{"formula": "Ba₄PbBi₂SnO₁₂", "sg": "R3̄, rhombohedral", "xc": "r2SCAN", "E_form [eV/atom]": -2.1}
{"formula": "Li₃Rh₂PaS₆", "sg": "C2/m, monoclinic", "xc": "r2SCAN", "E_form [eV/atom]": -1.3}